First-principles data

[HSE06] TaCoGa2 in Cmcm: calculated E_gap = 0.00 eV
[HSE06] NaIn2NpCl6 in C2/m: calculated E_gap = 2.91 eV